[DFT-r2SCAN] VNb3C2P2 in P3m1: formation energy per atom = -0.87 eV per atom